{"compound": "Ga₄Al₂SbAs₅", "space_group": "C2, No. 5", "method": "HISS", "remark": "doubtful: the cell and its end members may not have kept one structure", "energy of mixing from Ga2AlSb3 and Ga2AlAs3 in the F222 structure [meV/atom]": 14.38}